1. CoGeMn₂ (P4/mmm, No. 123): r²SCAN mean interband ε2 from 800 to 2500 nm 24